Calculated properties

According to r2SCAN + SOC, triclinic C26H6F4N4S4 (space group P-1) has a spin splitting of the valence band of 0.00 meV, an α (VB spin splitting) of 0.00 eV Å, a magnitude of the conduction-band spin splitting of 0.00 meV and a spin-splitting strength α in the conduction band of 0.00 eV Å.

According to WC, Y2TiIrSi2 (space group P-4m2) has an average DOS within approximately ±0.2 eV of the Fermi level of 1.094 states/eV per atom, an electron spin polarization in an energy window around EF of -1.26 % and a maximum atom-resolved spin moment of 0.053 μB.

According to r2SCAN with HSE06 band edges, a native O interstitial (O_{i}) in B-type Sc2O3 (at the chemical potential limit most favorable to the defect) has an E_form at the VBM (q = +2) of 1.11 eV, an E_form at the VBM (q = +1) of 1.89 eV, an E_form at the VBM (q = 0) of 2.74 eV, an E_form at the VBM (q = -1) of 5.47 eV and an E_form at the VBM (q = -2) of 7.22 eV.

At the HSEsol level, a (10-10)-oriented surface of hexagonal Hf2Si (space group P-62m) (d_slab = 18.8 Å) shows a calculated energy gap of 0.00 eV.

According to r2SCAN with HSE06 band edges, an Ag monovacancy (V_{Ag}) in orthorhombic AgGaS2 has an acceptor ionization energy (-/0) of 0.12 eV and an E_CBM - E(-/0) of 2.26 eV.

According to HSE12, monoclinic Ga6Te4SeS (space group Cm) has a calculated minimum direct band gap of 1.915 eV and a directional harmonic mean hole mass ⟨1/mh*⟩⁻¹ of 0.463 m_e.

At the DFT (r2SCAN) level, a dilute Ga solute in Ta24W7Ga (space group Fm-3m) (remark: with the Ga on Ta) shows an enthalpy of solution of the dopant of -0.38 eV, a dopant ΔH_sol at saturation of 0.52 eV and a volume change per dopant atom of -2.6 Å3.

At the DFT (r2SCAN) level, LaPdZn3 (space group Cmcm) shows a CIE L* of 84, a colour parameter a* of 0.00, a color parameter b* of 6 and a chroma in the CIE L*a*b* colour space of 6.